First-principles data

PBEsol gives BrClPt₂Y₄ in P4/mmm, #123 a total spin moment of 0.00 μB/formula unit.